Mg4Te3Se [R3m] by r2SCAN+rVV10 => Mg phonon band center 233 cm-1, Te phonon band center 94 cm-1, Se phonon band center 123 cm-1
Bi3Al5O12 [Ia-3d] by r²SCAN => Bi phonon band center 99 cm-1, Al phonon band center 433 cm-1, O phonon band center 445 cm-1
La3FeO7 [Cmcm] by r2SCAN+U => phonon band centre 286 cm-1, T_D derived from the average phonon frequency 550 K, maximum phonon gap width Δω_max 0 cm-1, vibrational energy at 0 K 53.3 meV/atom, mass-specific isochoric heat capacity at 298 K 0.391 J/g·K
TbMoO4Cl [C2/m, monoclinic] by r²SCAN => Tb phonon band center 127 cm-1, Mo phonon band center 305 cm-1, O phonon band center 431 cm-1, Cl phonon band center 165 cm-1
NiC2O4 [P21/c] by r2SCAN+U => Ni phonon band center 209 cm-1, C phonon band center 986 cm-1, O phonon band center 553 cm-1
CsRbSnTeS2 [C2/m] by r2SCAN+rVV10 => Cs phonon band center 51 cm-1, Rb phonon band center 68 cm-1, Sn phonon band center 142 cm-1, Te phonon band center 83 cm-1, S phonon band center 198 cm-1
ordered Cd0.5Zn0.5Te [Cm, monoclinic] by r2SCAN+rVV10 => Cd phonon band center 98 cm-1, Zn phonon band center 135 cm-1, Te phonon band center 112 cm-1
Sc2In [P6_3/mmc, hexagonal] by r²SCAN => Sc phonon band center 164 cm-1, In phonon band center 109 cm-1
MgCdS2 [P3m1] by r²SCAN => Mg phonon band center 251 cm-1, Cd phonon band center 100 cm-1, S phonon band center 242 cm-1
TmVO4 [I4_1/amd, tetragonal] by r²SCAN => Tm phonon band center 132 cm-1, V phonon band center 436 cm-1, O phonon band center 440 cm-1